First-principles data

r2SCAN+U gives BaCu2(PO4)2 [P-1, No. 2] a net magnetic moment of 0.00 μB/atom.

LDA gives NbPt2Ni [I4/mmm] (on the lattice of HfPt2Ni) a net magnetic moment of 0.00 μB/atom.

r2SCAN+U predicts that triplite-type Co2(PO4)F has a net magnetic moment of 0.00 μB/atom.

r2SCAN+U predicts that Ti2VO4 [C2/c] has a net magnetic moment of 0.00 μB/atom.

r2SCAN predicts that BaCaPuO6 [P-31c] has a net magnetic moment of 0.00 μB/atom.

r2SCAN gives rock-salt NpTe a net magnetic moment of 2.28 μB/atom.

HSE06 predicts that a sheet of NpSO5 (+1.2% biaxial strain in its plane) has a net magnetic moment of 0.14 μB/atom.

r2SCAN gives Ba2Gd5Bi2Te5 [I4/mmm, No. 139] a net magnetic moment of 0.00 μB/atom.

r2SCAN predicts that CrNiRh2 [Pmmm, No. 47] has a net magnetic moment of 0.00 μB/atom.

r2SCAN+U+rVV10 gives TlV2Br6 [C2/m] a net magnetic moment of 0.56 μB/atom.

r2SCAN predicts that Li2ZrO3 [C2/m] has a net magnetic moment of 0.00 μB/atom.

r2SCAN+U predicts that CaMn2GeN4 [P21/c, No. 14] has a net magnetic moment of 0.00 μB/atom.

r2SCAN+rVV10 gives K2La2USe6 [C2/m, No. 12] a net magnetic moment of 0.00 μB/atom.

r2SCAN+U predicts that LiIn2CrF6 [Fm-3m, No. 225] has a net magnetic moment of 0.30 μB/atom.

r2SCAN gives Zr2MoIn [Fm-3m, No. 225] a net magnetic moment of 0.00 μB/atom.

r2SCAN gives CrRh3 [Pmmn] a net magnetic moment of 0.00 μB/atom.

r2SCAN+U predicts that Cs4LiPu3O12 [I4/m, No. 87] has a net magnetic moment of 0.25 μB/atom.

r2SCAN+U gives bixbyite-type Fe2O3 a net magnetic moment of 0.00 μB/atom. Experiment gives Fe2O3 (γ (cubic, spinel type), Fd-3m) a saturation moment per atom of 0.478 μB (at saturation).

r2SCAN+U predicts that Co2(PO4)(OH) [Pnnm] has a net magnetic moment of 0.00 μB/atom.

r2SCAN gives GdScP2 [R-3m] a net magnetic moment of 1.75 μB/atom.

r2SCAN+rVV10 predicts that Cd2Sb2O7 [Fd-3m, No. 227] has a net magnetic moment of 0.00 μB/atom.

r2SCAN predicts that Mn3SiN [I4/mcm] has a net magnetic moment of 0.43 μB/atom.

vdW-DF-cx gives PbRhF6 [R-3, No. 148] a net magnetic moment of 0.11 μB/atom.

r2SCAN predicts that Sr2BeO3 [Cmce, No. 64] has a net magnetic moment of 0.00 μB/atom.